Computed values

r2SCAN meta-GGA run on B19 WIr, temperature: 600 K finished: median heat-carrier speed in the least thermally conductive direction = 1.4 km/s, median relaxation time τ of the heat carriers in the most thermally resistive direction = 15 ps
r2SCAN+rVV10 run on ScInS3 [#36], temperature: 600 K finished: κ-weighted median phonon group velocity for transport along the most conductive direction = 1.9 km/s, median lifetime of phonons carrying heat along the best-conducting direction = 6.6 ps
r2SCAN+U run on CdVO3 [#62], temperature: 600 K finished: κ-weighted median phonon group velocity for transport along the most conductive direction = 1.9 km/s, median lifetime of phonons carrying heat along the best-conducting direction = 1.6 ps
r2SCAN meta-GGA run on Zn3InAlO6 [#160], temperature: 600 K finished: median heat-carrier speed in the least thermally conductive direction = 2.6 km/s, median relaxation time τ of the heat carriers in the most thermally resistive direction = 23 ps
r2SCAN meta-GGA run on NaLuS2 [R-3m], at 300 K finished: median heat-carrier speed in the least thermally conductive direction = 1.8 km/s, median relaxation time τ of the heat carriers in the most thermally resistive direction = 37 ps
r2SCAN meta-GGA run on TbCuB5O10 [Ibam], at 300 K finished: median heat-carrier speed in the least thermally conductive direction = 2.3 km/s, median relaxation time τ of the heat carriers in the most thermally resistive direction = 8.5 ps
r2SCAN+rVV10 run on BiSiTe3 [#162], temperature: 600 K finished: κ-weighted median phonon group velocity for transport along the most conductive direction = 1.2 km/s, median lifetime of phonons carrying heat along the best-conducting direction = 12 ps
r2SCAN+rVV10 run on CrTeSe4 [P2/m], at 600 K finished: κ-weighted median phonon group velocity for transport along the most conductive direction = 1.9 km/s, median lifetime of phonons carrying heat along the best-conducting direction = 8.8 ps
r2SCAN meta-GGA run on CsZn2(BO3)Cl2 [#155], temperature: 300 K finished: thermal-conductivity-weighted median phonon group velocity = 1.6 km/s
r2SCAN meta-GGA run on NaCrSe2 [#166], temperature: 600 K finished: median heat-carrier speed in the least thermally conductive direction = 1.1 km/s, median relaxation time τ of the heat carriers in the most thermally resistive direction = 2.9 ps
r2SCAN meta-GGA run on ZrTeO5 [#15], temperature: 300 K finished: κ-weighted median phonon group velocity for transport along the most conductive direction = 5.3 km/s, median lifetime of phonons carrying heat along the best-conducting direction = 7.0 ps